Calculations on Na2Sb2SeS3 in C2/m with PET-OMAD-S (machine-learned potential) yield a volume of the unit cell of 741.8 Å³, a number of formula units Z of 4 and a volume per atom of 23.18 Å³.

Calculations on orthorhombic C4H16Cl6N2Pt in Immm with r2SCAN+D3(BJ) yield a unit cell volume (58 atoms) of 769.8 Å³.

With r2SCAN, we obtain for orthorhombic Pd2Hg2Al in Cmmm a cell volume V of 175.2 Å³ and a number of formula units Z of 2.

Calculations on monoclinic Sn4SiGe3 in Cm with SevenNet-0+D3(BJ) (machine-learned potential) yield a unit cell volume of 454.4 Å³ and a number of formula units Z of 2.

Calculations on tetragonal Fe2Co5Zn in I4/mmm with PBEsol yield a unit cell volume (16 atoms) of 175.6 Å³.

With PBE, we obtain for tetragonal Ge5STe4 in I4/mmm a unit cell volume of 518.7 Å³ and a number of formula units Z of 2.

Calculations on tetragonal InGa3Te4 in I422 with PBE yield a volume of the unit cell of 474.3 Å³, a number of formula units Z of 2 and a volume per atom of 29.64 Å³.

Calculations on hexagonal TiMoN2 in P-6 with PBEsol yield a unit cell volume of 122.6 Å³ and a number of atoms in the cell of 12.

Calculations on rhombohedral Zr3Cu2Zn7 in R-3m with r2SCAN yield a volume of the unit cell (hexagonal axes, 36 atoms) of 559.1 Å³.

With r2SCAN+U, we obtain for rhombohedral KCeMnWO6 in R3m a unit cell volume (hexagonal axes, 30 atoms) of 396.9 Å³.

With r2SCAN, we obtain for orthorhombic Y3Zn3Ge in Imm2 a unit-cell volume (14 atoms) of 311.9 Å³.

With r2SCAN+D3(BJ)-ATM, we obtain for orthorhombic V5Al in Cmmm a unit cell volume of 161.1 Å³ and a number of atoms in the cell of 12.